Calculated properties

La6BiP2S3 [C2/m] by r2SCAN+rVV10 → spectral reflectance R(λ) at 450 nm 28 %, spectral reflectance R(λ) at 550 nm 26 %, spectral reflectance R(λ) at 633 nm 21 %, spectral reflectance R(λ) at 650 nm 19 %
hexagonal Ni3In2Sn [P6/mmm, No. 191] by r2SCAN meta-GGA → elastic shear modulus 53 GPa, elastic modulus (E) 139 GPa
monoclinic Ca5B3O9F [Cm, No. 8], uniaxial ε_[010] = +1.5%, ε_⊥ = 0 by r2SCAN meta-GGA → lowest optical phonon frequency at Γ (imaginary shown as negative) 42.17 cm^-1, average electronic part of the relative permittivity 2.774, orientationally averaged refractive index in the long-wavelength limit 1.666
La3Ni7B2 [R-3m] by r2SCAN meta-GGA → mean Bader effective charge Q_B of La 1.18 e, mean Bader effective charge Q_B of Ni -0.40 e, mean Bader effective charge Q_B of B -0.37 e
orthorhombic TiVW14 [Cmmm, No. 65] by r2SCAN meta-GGA → energy width ΔE of the hyperbolic window 0.00 eV, mean imaginary dielectric constant ε₂ due to interband transitions at wavelengths of 800 to 2500 nm 35
amorphous AlN, interstitial Ag, mean over sites by r2SCAN meta-GGA (remark: the same calculation in HSE06 failed its lab check in oxides; a learned potential made the glass) → double donor level (2+/+) above E_v -0.30 eV, donor level (+/0) above E_v 2.24 eV, acceptor level (0/-) above E_v 2.20 eV, transition level (+/-) above E_v 2.22 eV
monoclinic BaSr5O6 [C2/m, No. 12] by r2SCAN meta-GGA → 11 component of the elastic stiffness tensor in Voigt notation 160 GPa, 12 component of the elastic stiffness tensor in Voigt notation 52.9 GPa, 13 component of the elastic stiffness tensor in Voigt notation 55.9 GPa, 22 component of the elastic stiffness tensor in Voigt notation 160 GPa, 23 component of the elastic stiffness tensor in Voigt notation 55.5 GPa, 33 component of the elastic stiffness tensor in Voigt notation 157 GPa
orthorhombic TmNiSn [Pnma, No. 62] by r2SCAN+rVV10 → K_0 107 GPa
HfZrPtS6 [P3m1] by HSE12 → calculated band gap 1.59 eV
monoclinic NbW4 (110) surface [C2/m, No. 12] by r2SCAN meta-GGA → surface energy 3.60 J m⁻²
Ba5SrTi4O14 [Amm2], at 4.5 GPa by HSE06 hybrid DFT → calculated band gap 3.45 eV
tetragonal Sr2MgPt4Si3 [P-4m2, No. 115] by r2SCAN meta-GGA → Fermi-level DOS projected onto Sr 4d orbitals (per eV per Sr atom) 0.54, Fermi-level DOS projected onto Pt 5d orbitals (per eV per Pt atom) 0.34, Fermi-level DOS projected onto Si 3p orbitals (per eV per Si atom) 0.65
tetragonal BiOF (001) with a cubic Al (100) overlayer by r2SCAN+rVV10 (remark: this method failed a lab check: work of separation) → interface separation energy 0.580 J m⁻²
KGdW2O8 [C2/c] by r2SCAN meta-GGA → energy above hull (E_hull) 6 meV atom⁻¹, cohesive energy per atom 6.37 eV per atom, calculated density 7.14 g/cm^3, formation energy with SOC -2.731 eV per atom [lab value: density 7.3 g/cm³ (monoclinic)]
cubic Rh2AuIn [Fm-3m, No. 225] by r2SCAN meta-GGA → Fermi-level DOS projected onto Rh 4d orbitals (per eV per Rh atom) 1.65, Fermi-level DOS projected onto Au 5d orbitals (per eV per Au atom) 0.52, Fermi-level DOS projected onto In 5s orbitals (per eV per In atom) 0.033, Fermi-level DOS projected onto In 5p orbitals (per eV per In atom) 0.13
MnIr6AlB [F-43m] by r2SCAN meta-GGA → largest atom-resolved magnetic moment 3.87 Bohr magnetons, J_s 0.00 T, magnitude of the spin polarization at the Fermi level 0.00 %, E(lowest non-FM order) − E(FM) -58 meV per magnetic atom
BiRhS2 [P3m1] by r2SCAN+rVV10 → Drude plasma frequency 4.44 eV, v_F,rms 9.77 ×10⁵ m/s, ρ_0λ product 24.9 ×10⁻¹⁶ Ω m², lowest plasma frequency ω_p 1.26 eV, maximum plasma frequency 5.36 eV, ρλ along the most favorable axis 17.2 ×10⁻¹⁶ Ω m²
monoclinic Cs2BaCu2H6 [C2/m, No. 12] by HSE06 hybrid DFT → calculated band gap 2.39 eV
monoclinic Ba8FeNb6O24 [C2/m, No. 12] by HSE06 hybrid DFT → optical dielectric constant 4.50, refractive index 2.12, birefringence 0.088, reflectance R (hν < E_g) 0.129, high-frequency polarizability α_∞ 71.1 Å³ per formula unit
orthorhombic La4RuIr [Cmmm, No. 65] by r2SCAN meta-GGA → CIELAB lightness 77, CIELAB red-green coordinate a* 1, b* value 5, CIELAB chroma C* 5
hexagonal Cu4AuZn [P6/mmm, No. 191] by r2SCAN meta-GGA → atomic volume 12.9 Å³ per atom
orthorhombic Sr5Pt4 [Pnma, No. 62] by r2SCAN meta-GGA → shortest Pt–Pt distance 2.69 Å, shortest Sr–Pt bond length 3.02 Å
triclinic ScCrV2O6 [P1, No. 1] by HSE06 hybrid DFT → maximum absolute local magnetic moment on Cr (atomic-sphere integration) 2.44 Bohr magnetons, maximum absolute local magnetic moment on V (atomic-sphere integration) 1.50 Bohr magnetons
tetragonal ZnBeSi2N4 [I-4, No. 82], n-type carriers by r2SCAN + spin-orbit coupling → 600 K Seebeck coefficient when doped to 1e+18 carriers per cubic centimeter -482 μV/K, 600 K Seebeck coefficient when doped to 1e+19 carriers per cubic centimeter -287 μV/K, 600 K Seebeck coefficient when doped to 1e+20 carriers per cubic centimeter -116 μV/K